Within DFT-PBE, PdFePt₃Ni₃ (#115) is found to have a conventional cell volume of 107.9 Å³ and a number of formula units Z of 1.
Co2ScO6 (P-31m) was studied in DFT (r2SCAN), where its conventional cell volume equals 88.77 Å³ and its number of formula units Z equals 1.
Cu₆Si₈CO₂₂F₄ (#2) was studied in r²SCAN+U+rVV10, where its conventional cell volume (41 atoms) equals 519.9 Å³ and its volume per atom equals 12.68 Å³.
BeGa2SiN4 (I-42m) was studied in DFT (LDA), where its conventional cell volume (Z = 2) equals 157.0 Å³.
Within LAK, cubic K₂CrF₆ (#225) is found to have a conventional cell volume of 516.5 Å³ and a number of formula units Z of 4.
Cs₂SnCdCl₆ (#123) was studied in DFT-PBEsol, where its conventional cell volume equals 309.5 Å³ and its number of formula units Z equals 1.
Pb₃GeO₅ (#4) was studied in hybrid DFT (HSE06), where its conventional cell volume equals 322.7 Å³ and its number of atoms in the cell equals 18.
Within DFT-PBE, NaBiSeTe (#160) is found to have a conventional cell volume (hexagonal axes) of 365.8 Å³ and a number of atoms in the cell of 12.
SbAsO₃ (#14) was studied in DFT-PBE, where its conventional cell volume equals 370.0 Å³ and its number of atoms in the cell equals 20.
PbVS3 (P63/mmc) was studied in MACE-MPA-0 (machine-learned potential), where its conventional cell volume equals 203.8 Å³ and its number of atoms in the cell equals 10.
Within MACE-MPA-0 (machine-learned potential), Fe₆InGe (#123) is found to have a conventional cell volume of 104.6 Å³, a number of formula units Z of 1 and a volume per atom of 13.07 Å³.
Within r²SCAN+rVV10, D024 ZrPt3 (P63/mmc) is found to have a conventional cell volume (Z = 4) of 257.8 Å³.